BiAs2Te3 in #164 by r²SCAN+rVV10 -> unit-cell volume (12 atoms) 350.4 Å³
LiAgIn2Se4 in #5 by DFT-r2SCAN -> cell volume 435.3 Å³, number of atoms in the cell 16, volume per atom 27.21 Å³
ilmenite-type MgSnO3 in R-3 by DFT (LDA) -> unit cell volume (hexagonal axes, 30 atoms) 331.5 Å³, volume per atom 11.05 Å³
2H-niobium disulfide by r²SCAN+rVV10 -> unit cell volume 117.2 Å³, number of atoms in the cell 6, volume per atom 19.54 Å³
GeF4 (germanium tetrafluoride) in #217 by PBEsol+D3 -> unit cell volume 158.0 Å³, number of formula units Z 2
BaBiPO6 in #149 by DFT-PBEsol -> unit cell volume (Z = 1) 130.7 Å³
SrAg2SiS4 in #23 by r²SCANh -> cell volume V 351.8 Å³, number of atoms in the cell 16
Mg6ZnO7 in #166 by DFT-PBEsol -> cell volume V (hexagonal axes) 395.1 Å³, number of formula units Z 3, volume per atom 9.406 Å³
RbMgScCl6 in #149 by r²SCAN+rVV10 -> volume of the unit cell 260.6 Å³, number of formula units Z 1, volume per atom 28.96 Å³
Sr3Ga2SnGe in #44 by PET-OMat-S (machine-learned potential) -> volume of the unit cell (Z = 2) 418.1 Å³
SrCuBr4 in #140 by DFT-PBEsol (remark: doubtful) -> unit-cell volume 679.9 Å³, number of atoms in the cell 24
Ba2Zn4AlGe3 in P-4m2 by DFT-r2SCAN -> volume of the unit cell (Z = 1) 216.2 Å³, volume per atom 21.62 Å³
NiSnN2 in #156 by BLYP -> cell volume V (Z = 1) 55.45 Å³
Zr3TeO8 in #1 by DFT-r2SCAN -> volume of the conventional unit cell 147.7 Å³, number of atoms in the cell 12
CrTiO4 in #13 by DFT-PBE -> unit cell volume 119.9 Å³, number of formula units Z 2
In2Si4O11 in #2 by r²SCAN+rVV10 -> unit cell volume 248.2 Å³, number of atoms in the cell 17